Ga3N2As (P63mc), substitutional Mn on the Ga site (next to 4 N), 1/24 substitution | N12 (remark: doubtful: the moment doesn't fit the electron count, so bands are partly filled on this k-mesh) | calculated energy gap between occupied and unoccupied states 0.000 eV
Ge2SeTe (R3m), neutral vacancy on the Te sublattice, simulation box of 28 atoms | GW (G0W0 from HSE06) | calculated energy gap between occupied and unoccupied states 0.171 eV
Sn2PtS3Se3 (P3m1), substitutional Sb on the Sn site (site 2 of 2), 1/8 substitution | DFT (PBEsol) (remark: doubtful: the moment doesn't fit the electron count, so bands are partly filled on this k-mesh) | calculated energy gap between occupied and unoccupied states 0.000 eV
2H-indium monoarsenide, substitutional Pd on the In site, 12.5% Pd doping | hybrid DFT (HSE06) | calculated energy gap between occupied and unoccupied states 0.000 eV
HgZn3Se2Te2 (R3m) | vdW-DF3-opt1 | calculated energy gap between occupied and unoccupied states 0.000 eV
pyrite-type plumbic oxide | DFT (r2SCAN) | calculated energy gap between occupied and unoccupied states 0.000 eV
monazite-type bismuth orthophosphate, substitutional Si on the P site, 25% Si doping | TASK | calculated energy gap between occupied and unoccupied states 0.000 eV
Zn6S5Se (C222), substitutional Ag on the Zn site (next to 4 S), 1/12 substitution | hybrid DFT (HSE06) | calculated energy gap between occupied and unoccupied states 0.000 eV
Sn2TiO4 (P42/mbc), Zr substituting for Sn, 1 in 8 | DD-RSH-CAM | calculated energy gap between occupied and unoccupied states 1.736 eV | M_tot per cell 2 Bohr magnetons | max. atomic spin moment m_s 0.456 Bohr magnetons
InAl4P4Sb (R3m), neutral vacancy on the P sublattice (site 4 of 4), simulation box of 40 atoms | hybrid DFT (HSE06) | calculated energy gap between occupied and unoccupied states 0.000 eV
Tl2PdBr4 (P4/mmm) | r2SCAN0 | calculated energy gap between occupied and unoccupied states 2.642 eV
indium gallium arsenide In5Ga2As7 (Cm), substitutional Sn on the Ga site (site 1 of 2), 1/6 substitution | hybrid DFT (HSE06) | calculated energy gap between occupied and unoccupied states 0.000 eV
Pb2SnS2Se (P-3m1), substitutional As on the Se site, 1/4 substitution | DFT (LDA) | calculated energy gap between occupied and unoccupied states 0.000 eV
Ga2Al2P3Sb (P3m1), substitutional Ge on the Al site (next to 3 P and 1 Sb), 25% Ge doping | DFT (LDA) | calculated energy gap between occupied and unoccupied states 0.000 eV
Cu2HgSiSTe3 (Cm), substitutional In on the Hg site, 1/4 substitution | BEEF-vdW | calculated energy gap between occupied and unoccupied states 0.000 eV
InGa3P2Sb2 (P-4m2), B substituting for Ga (next to 4 Sb), 1 in 12 | DFT (PBEsol) | calculated energy gap between occupied and unoccupied states 0.063 eV
HgAsP (P3m1), Pb substituting for P, 1 in 9 | HSE06+D3(BJ) | calculated energy gap between occupied and unoccupied states 0.000 eV
Sr2SbBr (R-3m), neutral vacancy on the Sb sublattice, simulation box of 28 atoms | DFT (PBEsol) | calculated energy gap between occupied and unoccupied states 0.000 eV
In6PAs5 (R3), neutral O interstitial, simulation box of 24 atoms | DFT (PBEsol) | calculated energy gap between occupied and unoccupied states 0.000 eV
CuIn5S4Se4 (P-42m), neutral vacancy on the In sublattice (next to 4 Se), simulation box of 28 atoms | r2SCANh | calculated energy gap between occupied and unoccupied states 0.316 eV | M_tot per cell 3 Bohr magnetons | max. atomic spin moment m_s 0.499 Bohr magnetons
SnGeSi8 (P1), neutral Si interstitial, 30-atom cell | DFT (LDA) | calculated energy gap between occupied and unoccupied states 0.000 eV
2H-tungsten(IV) telluride, substitutional Li on the W site, 1/8 substitution | r2SCAN+rVV10 | calculated energy gap between occupied and unoccupied states 0.000 eV
indium gallium aluminum phosphide In2Ga3Al3P8 (Pm), substitutional Ti on the Al site (site 2 of 3), 1/6 substitution | DD-r2SCANH | calculated energy gap between occupied and unoccupied states 1.308 eV | M_tot per cell 1 Bohr magnetons | max. atomic spin moment m_s 0.818 Bohr magnetons
fergusonite yttrium orthoniobate, substitutional Se on the Nb site, 1/4 substitution | DFT (LDA) | calculated energy gap between occupied and unoccupied states 0.443 eV